Simulation summary

When YAu3 in Pmmn is calculated with r²SCAN, the volume of the unit cell (Z = 2) is 158.9 Å³. When CaGeTe2 in Pm is calculated with optB86b-vdW, the volume of the unit cell (Z = 1) is 120.8 Å³. When Pb3ZnTe4 in P-43m is calculated with PET-OMat-S (machine-learned potential), the volume of the unit cell (8 atoms) is 349.1 Å³ and the volume per atom is 43.64 Å³. When Na2SiP2 in Ibam is calculated with r2SCAN+rVV10, the volume of the unit cell is 429.0 Å³ and the number of formula units Z is 4. We ran r2SCAN+U on Fe23O32 in P-4m2 and found that its volume of the unit cell (Z = 1) is 606.6 Å³. We ran LDA on Y2InCu in P4/mmm and found that its volume of the unit cell is 89.64 Å³, its number of atoms in the cell is 4 and its volume per atom is 22.41 Å³. We ran SCAN+rVV10 on SrRu3Ga2 in P6/mmm (remark: doubtful) and found that its volume of the unit cell (Z = 1) is 104.4 Å³ and its volume per atom is 17.40 Å³. When Ti5W4Al in P4/mmm is calculated with PBEsol, the volume of the unit cell (10 atoms) is 156.1 Å³. We ran LDA on Nb3Ir in Pm-3n and found that its volume of the unit cell is 130.9 Å³, its number of atoms in the cell is 8 and its volume per atom is 16.37 Å³. We ran r²SCAN on HfZnAl2 in I4/mmm and found that its volume of the unit cell (16 atoms) is 267.5 Å³. When HfTi2N4 in C2/m is calculated with r²SCAN, the volume of the unit cell (Z = 6) is 449.0 Å³. We ran PBEsol on La5TlS4 in I4/m and found that its volume of the unit cell is 525.3 Å³ and its number of formula units Z is 2. We ran r²SCAN on Lu3AgGa2 in P4/mmm and found that its volume of the unit cell (6 atoms) is 128.0 Å³ and its volume per atom is 21.34 Å³. When ordered PdSi0.25Ge0.75 in Pm is calculated with PET-OMat-S (machine-learned potential), the volume of the unit cell (8 atoms) is 129.9 Å³. We ran MACE-MPA-0 (machine-learned potential) on Ca3W2O9 in R-3c and found that its volume of the unit cell (hexagonal axes) is 1112 Å³ and its number of formula units Z is 6. We ran r2SCAN+rVV10 on Li2Mg22N7F25 in P4/mmm and found that its volume of the unit cell (Z = 1) is 586.9 Å³.